Computed values

MgGaAl [I4mm, tetragonal] / HSE06 / volume of the conventional unit cell (Z = 2) 110.3 Å³